Computed values

DFT (r2SCAN) run on monoclinic Ag1 Cu1 Se4 Y2 (Pm), +1.2% biaxial strain parallel to (001) finished: cell volume per atom = 25.0 Å³ per atom
WC run on trigonal B1 Ga1 N2 (P3m1), -1% biaxial strain parallel to (0001) finished: electron effective mass m* = 0.39 m₀
DFT (r2SCAN) run on rhombohedral Ba1 Ca6 O17 V4 (R-3m) finished: ε∞ = 3.59, ε0 − ε∞ = 14.6, index of refraction (n) = 1.89, refractive index anisotropy (Δn) = 0.022, sub-bandgap reflectance = 0.095, electronic polarizability volume = 43.8 Å³ per formula unit
hybrid DFT (HSE06) run on orthorhombic Ga1 Ge2 Pd8 (Immm), (001) surface, d_slab = 11.6 Å finished: vacuum work function = 4.81 eV
DFT (r2SCAN) run on orthorhombic Ag2 Ge1 S3 (Cmc2_1), +2.4% biaxial strain parallel to (100) finished: hole effective mass mh* harmonically averaged over directions = 1.288 m₀, E_strained − E_unstrained = 5.871 meV atom⁻¹, mean biaxial stress (tension positive) = 1.822 GPa
DFT (r2SCAN) run on cubic Mg1 Si64 (P-43m), treated as non-magnetic finished: density ρ = 2.33 g/cm3, atomization energy per atom = 4.58 eV atom⁻¹, total density of states (TDOS) at EF = 0.153 per eV per atom
DFT (r2SCAN) run on tetragonal CaO2 (calcium peroxide) (I4/mmm), gap: own, wavelength: 589, thickness: 500 finished: calculated optical absorption edge minus bandgap = 0.29 eV, calculated Kane energy at the minimum direct band gap = 0.00 eV, refractive index at 589 nm = 1.81, birefringence Δn at 589 nm = 0.167; vs expt.: refractive index 1.895 (tetragonal, at 589 nm)
r2SCAN+rVV10 run on rhombohedral Tl(NO3)3·3H2O (R-3) finished: shortest H–O bond length = 0.98 Å, shortest N–O bond length = 1.24 Å, shortest Tl–O bond length = 2.30 Å
DFT (r2SCAN) run on MgHfAl (C2/m), no spin finished: cell volume per atom = 19.9 Å³ per atom
DFT (r2SCAN) run on orthorhombic P1 Ta1 V2 (Cmcm) finished: 11 component of the elastic stiffness tensor in Voigt notation = 360 GPa, 12 component of the elastic stiffness tensor in Voigt notation = 157 GPa, 13 component of the elastic stiffness tensor in Voigt notation = 157 GPa, 22 component of the elastic stiffness tensor in Voigt notation = 383 GPa, 23 component of the elastic stiffness tensor in Voigt notation = 152 GPa, 33 component of the elastic stiffness tensor in Voigt notation = 370 GPa
DFT (r2SCAN) run on orthorhombic O11 Zr6 (Pmm2), (100) surface, Zr2O4 (out of Zr3O6) termination above Zr3O5, from the bulk band edges finished: surface ionization potential = 2.98 eV
DFT (r2SCAN) run on tetragonal As2 Cu1 Lu1 (P4/nmm) finished: shortest Cu–As bond length = 2.49 Å, smallest arsenic–arsenic separation d_min = 2.71 Å, shortest Lu–As bond length = 2.89 Å